Calculated properties

Q: What does DFT (PBEsol) give for zinc-blende ZnS (F-43m) (+3% uniaxial strain along [001], other dimensions held)?
A: The mean distance to the nearest neighbour is 2.344 Å, the shortest distance from S to its first shell of neighbours is 2.344 Å and the longest distance from S to its first shell of neighbours is 2.344 Å.

Q: What does DFT (PBEsol) give for defect chalcopyrite CdGa2Te4 (I-4) (on the lattice of CdIn2Te4)?
A: The mean distance to the nearest neighbour is 2.704 Å and the mean distance from the Ga site to its 4 nearest neighbours is 2.679 Å.

Q: What does DFT (PBEsol) give for ordered Sn0.25Si0.75O2 (Cmmm) (+2.4% uniaxial strain along [100], other dimensions held)?
A: The mean distance to the nearest neighbour is 1.821 Å, the shortest distance from Si to its first shell of neighbours is 1.784 Å and the longest distance from Si to its first shell of neighbours is 1.909 Å.

Task: estimate the DFT (PBEsol) result for cubic ZnIn2S4 (on the lattice of CdIn2S4).
Answer: mean distance to the nearest neighbour 2.508 Å and mean distance from the Zn site to its 4 nearest neighbours 2.447 Å